{"compound": "Hf₂Ti₂CN₃", "space_group": "Pmmm, orthorhombic", "method": "r²SCAN", "electrical resistivity at 300 K [μΩ-cm]": 17.3}
{"compound": "Hf2SnF11", "space_group": "Ibam", "method": "r²SCAN", "remark": "has imaginary modes; without LO-TO splitting", "highest optical phonon frequency at Γ [1/cm]": 672}
{"compound": "RaGa₂SiS₆", "space_group": "P1, triclinic", "method": "HSE06", "calculated bandgap energy [eV]": 3.99}
{"compound": "h-BN", "space_group": "P63/mmc", "method": "r²SCAN+rVV10", "ab-plane effective electron mass [mₑ]": 0.50, "electron m* (∥ c) [mₑ]": 0.74}
{"compound": "InAl2As3", "space_group": "Cc", "system": "O on As's site, site 4a at 0.14 0.09 0.39", "method": "HSE06", "transition level ε(+/-) measured from the VBM [eV]": 0.95, "transition level ε(+/-) measured down from the CBM [eV]": 1.08}
{"compound": "LiHfSe₂", "space_group": "P3̄m1, trigonal", "method": "r²SCAN+rVV10", "mass density [g cm⁻³]": 7.32, "energy above the convex hull of competing phases [meV atom⁻¹]": 14, "E_coh [eV per atom]": 4.90, "electronic density of states at the Fermi level N(EF) [per eV per atom]": 0.34}
{"compound": "Sr2N2F", "space_group": "C2/c", "method": "r²SCAN", "B/G ratio": 1.98, "longitudinal sound velocity vL [km s⁻¹]": 4.78, "transverse sound velocity [km s⁻¹]": 2.63, "average sound velocity [km s⁻¹]": 2.93, "θD [K]": 333, "minimum lattice contribution to the thermal conductivity [W/(m·K)]": 0.81}
{"compound": "MgMn₄Si₈O₂₂", "space_group": "P1, triclinic", "method": "r²SCAN+U", "electric field gradient Vzz at Mg [×10²¹ V/m²]": 1.36, "η of the EFG at Mg": 0.74, "magnitude of e²qQ/h at the Mg site [MHz]": 6.55, "Mg NQR frequency ν_NQR (highest line) [MHz]": 1.81}
{"compound": "Pd8P2S", "space_group": "C2/m", "method": "r²SCAN", "imaginary part of the interband dielectric function at 3 eV": 12, "imaginary part of the interband dielectric function at 5 eV": 6.3}
{"compound": "Y₂PtN₂", "space_group": "I4/mmm, tetragonal", "method": "r²SCAN", "root-mean-square displacement of yttrium along the c axis at 298 K [angstrom]": 0.062, "rms thermal displacement of Y atoms normal to the c axis at 298 K [angstrom]": 0.060, "root-mean-square displacement of platinum along the c axis at 298 K [angstrom]": 0.055, "rms thermal displacement of Pt atoms normal to the c axis at 298 K [angstrom]": 0.081, "root-mean-square displacement of nitrogen along the c axis at 298 K [angstrom]": 0.064, "rms thermal displacement of N atoms normal to the c axis at 298 K [angstrom]": 0.071}
{"compound": "AgInAl₄Se₈", "space_group": "C2, monoclinic", "method": "r²SCAN+rVV10", "G-modulus [GPa]": 20.8, "Young's modulus [GPa]": 53.3, "transverse contraction ratio": 0.28, "mass density [g cm⁻³]": 4.52, "incompressibility K [GPa]": 41.0, "elastic anisotropy index Aᵁ": 1.1}
{"compound": "bismuth selenite", "space_group": "Pnma, orthorhombic", "system": "(011) slab", "method": "r²SCAN", "surface ionization energy [eV]": 6.76}
{"compound": "Se₂S", "space_group": "P1, triclinic", "method": "r²SCAN", "remark": "signs depend on the cell's orientation", "nonlinear optical coefficient d22 [pm/V]": 20.6, "nonlinear optical coefficient d11 [pm/V]": 6.51, "nonlinear optical coefficient d33 [pm/V]": 3.47, "nonlinear optical coefficient d16 [pm/V]": 3.00, "nonlinear optical coefficient d32 [pm/V]": 2.53, "nonlinear optical coefficient d14 [pm/V]": -1.87}
{"compound": "ordered K₀.₅Li₀.₅Br", "space_group": "Cmcm, orthorhombic", "method": "mBEEF", "remark": "doubtful: it includes the strain energy of another functional's geometry", "formation enthalpy [eV per atom]": -1.94}
{"compound": "ordered ZnTe₀.₇₅Se₀.₂₅", "space_group": "P4̄3m, cubic", "method": "r²SCAN+rVV10", "electric field gradient Vzz at Se [×10²¹ V/m²]": 0.00}
{"compound": "Zn₂GaPN₄", "space_group": "I4̄, tetragonal", "system": "carbon substitutional on nitrogen", "method": "r²SCAN with HSE06 band edges", "number of unpaired electrons in the +1 charge state": 2, "number of unpaired electrons in the 0 charge state": 1, "number of unpaired electrons in the -1 charge state": 0.00}
{"compound": "Ca₂Ni₄Ge₃P", "space_group": "P4̄m2, tetragonal", "method": "r²SCAN", "imaginary part of the interband dielectric function at 3 eV": 7.2, "imaginary part of the interband dielectric function at 5 eV": 8.6}
{"compound": "Ta₅RhPt₄", "space_group": "P4/mmm, tetragonal", "system": "neutral antisite platinum on the rhodium sublattice, 40-atom cell", "method": "PBEsol", "electronic DOS in a window of about ±0.4 eV centered on the Fermi energy [states/eV per atom]": 0.618}
{"compound": "Eu2Cu(SO4)2(OH)4", "space_group": "P21/c", "method": "r²SCAN+U", "electric field gradient Vzz at Cu [×10²¹ V/m²]": -11.6, "η of the EFG at Cu": 0.09, "magnitude of e²qQ/h at the Cu site [MHz]": 61.8, "Cu NQR frequency ν_NQR (highest line) [MHz]": 31.0, "electric field gradient Vzz at S [×10²¹ V/m²]": -2.59, "η of the EFG at S": 0.84}
{"compound": "HfTi2InC", "space_group": "P4/mmm", "method": "r²SCAN", "interband ε2 averaged over 800–2500 nm": 20}
{"compound": "melt-quenched amorphous 59HfO₂·41SiO₂", "method": "r²SCAN+rVV10", "remark": "a learned potential made the glass", "cv (harmonic, 100 K) [J g⁻¹ K⁻¹]": 0.140, "cv (harmonic, 150 K) [J g⁻¹ K⁻¹]": 0.210, "cv (harmonic, 200 K) [J g⁻¹ K⁻¹]": 0.266, "cv (harmonic, 250 K) [J g⁻¹ K⁻¹]": 0.310, "cv (harmonic, 300 K) [J g⁻¹ K⁻¹]": 0.345, "cv (harmonic, 400 K) [J g⁻¹ K⁻¹]": 0.395}
{"compound": "Ag₂Ga₂SeS₃", "space_group": "C2, monoclinic", "method": "HSE06, with r²SCAN's spin-orbit correction", "calculated energy gap of the cell's light-absorbing material [eV]": 2.00}
{"compound": "diamond cubic Si", "space_group": "Fd-3m", "system": "Au on Si's site next to interstitial Cr", "method": "HSE06", "remark": "shallow levels aren't counted", "most positive stable charge state [e]": 1, "minimum stable charge [e]": -1}
{"compound": "melt-quenched amorphous 66.7Al₂O₃·23.3SiO₂·10ZrO₂", "method": "r²SCAN+rVV10", "remark": "a learned potential made the glass", "ρ [g cm⁻³]": 3.25}
{"compound": "SmZn2", "space_group": "Imma", "method": "r²SCAN", "remark": "metallic, and in good metals electrons carry most of the heat", "κel at 300 K from the Wiedemann–Franz relation [W/(m·K)]": 13, "B/G ratio": 2.01, "longitudinal sound velocity vL [km s⁻¹]": 3.73, "transverse sound velocity [km s⁻¹]": 2.04, "average sound velocity [km s⁻¹]": 2.27, "θD [K]": 247, "minimum lattice contribution to the thermal conductivity [W/(m·K)]": 0.58}
{"compound": "Ti5NbIr6", "space_group": "Immm", "method": "r²SCAN", "remark": "metallic, and in good metals electrons carry most of the heat", "B/G ratio": 2.52, "longitudinal sound velocity vL [km s⁻¹]": 5.28, "transverse sound velocity [km s⁻¹]": 2.69, "average sound velocity [km s⁻¹]": 3.01, "θD [K]": 364, "minimum lattice contribution to the thermal conductivity [W/(m·K)]": 0.98}
{"compound": "La₂Ag₃SnSe₆", "space_group": "C2/m, monoclinic", "method": "r²SCAN+rVV10", "shortest Ag–Se bond length [angstrom]": 2.83, "shortest Sn–Se bond length [angstrom]": 2.87, "shortest La–Se bond length [angstrom]": 2.98}
{"compound": "MgNi₉Sb₂", "space_group": "P4/mmm, tetragonal", "method": "r²SCAN", "formation enthalpy [eV per atom]": -0.09}
{"compound": "Ca₃Ir₂Si₄", "space_group": "C2/m, monoclinic", "method": "PBEsol", "electronic DOS in a window of about ±0.4 eV centered on the Fermi energy [states/eV per atom]": 0.418}
{"compound": "MgZnSi₂O₆", "space_group": "C2/c, monoclinic", "system": "at 300 K", "method": "r²SCAN", "phonon frequency below which 50% of the heat is carried [1/cm]": 74, "phonon frequency below which 90% of the heat is carried [1/cm]": 285}
{"compound": "cubic BaTe(100) deposited on tetragonal BaSe₃(001)", "method": "r²SCAN+rVV10", "work of separation W_sep [J m⁻²]": 0.324, "minimum atom–atom distance between film and substrate [angstrom]": 3.27, "interface dipole barrier [eV]": -0.334}
{"compound": "Mg₃Pd₇P₂", "space_group": "Cmmm, orthorhombic", "method": "r²SCAN", "Pd-4d N(EF) per eV per Pd atom": 0.23, "P-3p N(EF) per eV per P atom": 0.56}